DFT results

## trigonal Ca3Nb2TiO9 (P-3m1)
HSE results
cell volume: 183.3 Å³
number of atoms in the cell: 15